Computed values

When HfS2 (#62) is calculated with r²SCAN+rVV10, the unit cell volume (12 atoms) is 211.8 Å³ and the volume per atom is 17.65 Å³.
We ran PBEsol+D3(BJ) on AsSeO (#139) and found that its unit cell volume is 188.9 Å³, its number of atoms in the cell is 12 and its volume per atom is 15.74 Å³.
We ran r2SCAN meta-GGA on RbKSnSi3As6 (#15) and found that its unit cell volume (96 atoms) is 2615 Å³ and its volume per atom is 27.24 Å³.
When HfGe2N4 (R-3m) is calculated with r2SCAN meta-GGA, the unit cell volume (hexagonal axes) is 254.5 Å³ and the number of atoms in the cell is 21.